monoclinic PtCoSe<sub>4</sub> [C2/m, #12] / r2SCAN+rVV10 / wavelength of the reflectance dip: 650 nm / reflectance R(λ<sub>dip</sub>): 46 %
trigonal GaIn<sub>3</sub>Yb<sub>2</sub> [P3m1, #156] / r²SCAN / wavelength of the reflectance dip: 410 nm / reflectance R(λ<sub>dip</sub>): 59 %
tetragonal GaInCoLa<sub>2</sub> [P4/mmm, #123] / r²SCAN / wavelength of the reflectance dip: 610 nm / reflectance R(λ<sub>dip</sub>): 51 %
orthorhombic PtPdTi [Pnma, #62] / r²SCAN / wavelength of the reflectance dip: 490 nm / reflectance R(λ<sub>dip</sub>): 51 %
trigonal TiTeS [P3m1, #156] / r2SCAN+rVV10 / wavelength of the reflectance dip: 410 nm / reflectance R(λ<sub>dip</sub>): 32 %
tetragonal Ir<sub>2</sub>Ta<sub>2</sub>Ca [I4/mmm, #139] / r²SCAN / wavelength of the reflectance dip: 510 nm / reflectance R(λ<sub>dip</sub>): 38 %
tetragonal IrRh<sub>4</sub>Fe<sub>5</sub> [P4/mmm, #123] / r²SCAN / wavelength of the reflectance dip: 570 nm / reflectance R(λ<sub>dip</sub>): 53 %
tetragonal Cu<sub>6</sub>SrSb<sub>2</sub> [P4/mmm, #123] / r²SCAN / wavelength of the reflectance dip: 420 nm / reflectance R(λ<sub>dip</sub>): 38 %
tetragonal Al<sub>4</sub>Ag [I4/m, #87] / r²SCAN / wavelength of the reflectance dip: 600 nm / reflectance R(λ<sub>dip</sub>): 75 %
tetragonal VSc<sub>3</sub>O [P4/mmm, #123] / r²SCAN / wavelength of the reflectance dip: 500 nm / reflectance R(λ<sub>dip</sub>): 42 %
rhombohedral Cr<sub>2</sub>W<sub>3</sub>V<sub>2</sub> [R-3m, #166] / r²SCAN / wavelength of the reflectance dip: 400 nm / reflectance R(λ<sub>dip</sub>): 53 %
tetragonal Ga<sub>5</sub>NiY [P4/mmm, #123] / r²SCAN / wavelength of the reflectance dip: 700 nm / reflectance R(λ<sub>dip</sub>): 58 %